{"compound": "Ag2MgSiSe3S", "space_group": "Cm", "system": "Ni on Mg's site", "method": "DFT-HSE06", "acceptor ionization energy (0/−1) [eV]": 1.17, "Ec − ε(0/−1) [eV]": 0.73}
{"compound": "monoclinic ZrO2", "space_group": "P21/c", "system": "Mg on Zr's site next to Ta on Zr's site", "method": "DFT-HSE06", "remark": "the host may rearrange around Mg_Zr–Ta_Zr(+2); the host may rearrange around Mg_Zr–Ta_Zr(+1)", "ε(+2/+1) − Ev [eV]": 0.57, "Ec − ε(+2/+1) [eV]": 4.63}
{"compound": "Mg3MoN4", "space_group": "Pmn2_1", "system": "Va_{N}, 4b position, fractional coordinates 0.23, 0.68, 0.6", "method": "r²SCAN with HSE06 band edges", "remark": "further charges may be stable", "ε(+2/+1) − Ev [eV]": 0.86, "Ec − ε(+2/+1) [eV]": 3.39, "ε(+1/0) − Ev [eV]": 3.08, "donor ionization energy (+1/0) [eV]": 1.18, "acceptor ionization energy (0/−1) [eV]": 3.60, "Ec − ε(0/−1) [eV]": 0.66}
{"compound": "alpha-AgSbS2", "space_group": "C2/c", "system": "interstitial H", "method": "r²SCAN with HSE06 band edges", "ε(+1/−1) − Ev [eV]": 1.40, "Ec − ε(+1/−1) [eV]": 0.72}
{"compound": "ZnAlON", "space_group": "Pmc2_1", "system": "Mg_{Al}", "method": "DFT-HSE06", "remark": "further charges may be stable", "acceptor ionization energy (0/−1) [eV]": 0.67, "Ec − ε(0/−1) [eV]": 2.77}
{"compound": "TaI2Cl2", "space_group": "Immm", "system": "S on Cl's site", "method": "r²SCAN+rVV10 with HSE06 band edges", "ε(+1/0) − Ev [eV]": 0.54, "donor ionization energy (+1/0) [eV]": 1.46, "acceptor ionization energy (0/−1) [eV]": 1.16, "Ec − ε(0/−1) [eV]": 0.84}
{"compound": "Ga3AlP4", "space_group": "P-43m", "system": "Mg on Al's site", "method": "r²SCAN with HSE06 band edges", "acceptor ionization energy (0/−1) [eV]": 0.08, "Ec − ε(0/−1) [eV]": 2.22}
{"compound": "ordered Hf0.5Zr0.5O2", "space_group": "Pc", "system": "Y_{Hf}–La_{Zr}, ordered alloy", "method": "DFT-HSE06", "remark": "the host may rearrange around La_Zr–Y_Hf(+2); the host may rearrange around La_Zr–Y_Hf(+1)", "ε(+2/+1) − Ev [eV]": 0.47, "Ec − ε(+2/+1) [eV]": 5.12}
{"compound": "BaSr4Au2O8", "space_group": "I4/mmm", "system": "H_{i}", "method": "r²SCAN with HSE06 band edges", "ε(+1/0) − Ev [eV]": 2.10, "donor ionization energy (+1/0) [eV]": 0.91}
{"compound": "Sr2MgUO6", "space_group": "P21/c", "system": "N on O's site, site 4e at 0.18 0.21 0.46", "method": "DD-RSH-CAM", "remark": "further charges may be stable", "ε(+3/+2) − Ev [eV]": 0.98, "Ec − ε(+3/+2) [eV]": 4.85, "ε(+2/+1) − Ev [eV]": 2.63, "Ec − ε(+2/+1) [eV]": 3.19, "ε(+1/−1) − Ev [eV]": 2.69, "Ec − ε(+1/−1) [eV]": 3.14}
{"compound": "beta-Ga2O3", "space_group": "C2/m", "system": "Li on Ga's site next to Si on Ga's site", "method": "PBE0", "ε(+1/0) − Ev [eV]": 1.50, "acceptor ionization energy (0/−1) [eV]": 1.71}
{"compound": "amorphous O71.43Nb28.57", "system": "Sb_{Nb}, mean value for the sites sampled", "method": "DFT-HSE06", "remark": "this method failed its lab check; a learned potential made the glass", "acceptor ionization energy (0/−1) [eV]": 3.96, "Ec − ε(0/−1) [eV]": 0.35, "ε(−1/−2) − Ev [eV]": 2.39, "Ec − ε(−1/−2) [eV]": 1.92, "ε(0/−2) − Ev [eV]": 3.17, "Ec − ε(0/−2) [eV]": 1.14}